Computed values

compound	space group	system	method	remark	result
cadmium zinc telluride (CdZnTe₂)	Cm	-	r2SCAN and r2SCAN+rVV10	signs depend on the cell's orientation	62 component of the linear electro-optic tensor r 1.95 pm/V; 21 component of the linear electro-optic tensor r 1.93 pm/V; 51 component of the linear electro-optic tensor r -1.90 pm/V; 13 component of the linear electro-optic tensor r -1.85 pm/V
intermetallic Li₃Cu₁₃ (100)	Amm2	-	r2SCAN	-	non-dissociative H₂O adsorption energy with the r2SCAN functional -0.71 eV
BaSO₄	I4₁/amd	-	HSE06	-	calculated lowest direct bandgap 7.351 eV
intermetallic Y₄Rh₂Ir	R-3m	-	r2SCAN	-	yttrium 4d occupation number per atom 2.0; centroid of the occupied Y 4d PDOS (EF = 0) -2.16 eV; rhodium 4d occupation number per atom 8.4; centroid of the occupied Rh 4d PDOS (EF = 0) -2.36 eV; iridium 5d occupation number per atom 8.1; centroid of the occupied Ir 5d PDOS (EF = 0) -2.51 eV
copper manganese sulfide (CuMnS₂)	Cm	-	r2SCAN	-	copper 3d density of states at the Fermi energy per eV per copper atom 0.31; manganese 3d density of states at the Fermi energy per eV per manganese atom 0.27; sulfur 3p density of states at the Fermi energy per eV per sulfur atom 0.31
Sr3Ca3TiS8	R-3m	-	r2SCAN+rVV10	-	heat of formation -2.24 eV/atom
MoTaS₂Se₂	Pmc2₁	-	r2SCAN+D3(BJ)	-	a-axis lattice constant 3.321 Å; lattice parameter b 5.747 Å; unit-cell edge length c 12.68 Å; mass density 6.850 g/cm^3; average distance from each atom to its closest neighbor 2.462 Å; avg. interlayer spacing 6.338 Å
wolframite WNiO₄	-	-	r2SCAN	-	cohesive energy E_coh 5.97 eV/atom
baddeleyite-type HfO₂	-	titanium substituting for hafnium neighboring a hafnium vacancy	HSE06	Ti_Hf–v_Hf(-4) may not be converged; Ti_Hf–v_Hf can rearrange into a lower defect; v_Hf(-4) may not be converged	binding energy of the complex for Fermi level in the middle of the gap (isolated defects minus complex) 0.66 eV
amorphous Ta31Ti31Bi17Te21 oxide	-	-	r2SCAN+rVV10	a learned potential made the glass	average Born effective charge of Bi 4.55 e; average Born effective charge of O -2.54 e; average Born effective charge of Ta 6.24 e; average Born effective charge of Te 4.43 e; average Born effective charge of Ti 5.07 e
2H-MoS2	P63/mmc	interstitial Fe	r2SCAN+rVV10 with HSE06 band edges	-	zero-phonon line for hole capture in charge state 0 0.84 eV; lattice relaxation energy for hole capture by the 0 charge state 0.16 eV; mean energy of the phonons coupled to hole capture by a centre of charge 0 42 meV; HR factor S, lower limit (h⁺ capture, charge state 0) 3.8; classical barrier ΔEb for non-radiative hole capture in the 0 charge state 0.72 eV; photoluminescence peak energy for radiative recombination of a valence-band hole with the defect in charge state 0 0.68 eV
Ca₃As₂P	P-62m	-	HSE06	-	calculated smallest direct gap 1.67 eV; calculated energy gap including spin-orbit interaction 0.40 eV
HgAuCuSiSe₄	I-4	-	r2SCAN	-	mass density 6.989 g/cm^3; average distance from each atom to its closest neighbor 2.408 Å; a-axis lattice constant 5.869 Å; unit-cell edge length c 11.11 Å; mean nearest-neighbour (NN) distance of copper for a coordination number of 4 2.402 Å; mean nearest-neighbour (NN) distance of gold for a coordination number of 4 2.600 Å
Y8Ge3Se3S	R-3m	-	r2SCAN+rVV10	-	real permittivity ε′ at 633 nm 4.6; imaginary part of the relative permittivity at 633 nm 11
BaGe₆N₈	Imm2	-	r2SCAN	-	powder d_eff 3.96 pm/V; maximum SHG coefficient d for parallel pump and harmonic polarizations 8.92 pm/V; Miller's delta 0.056 pm/V
magnesium mercury tin phosphide (MgHgSn₂P₄)	I-4	-	r2SCAN+rVV10 and r2SCAN	-	main Raman peak position 298 cm^-1; Raman peak area percent (strongest line) 33; Raman efficiency (strongest line) 3800 ×10⁻⁹ per cm per sr; Raman efficiency summed over all modes 12000 ×10⁻⁹ per cm per sr; isotropic average of the electronic dielectric tensor 10.48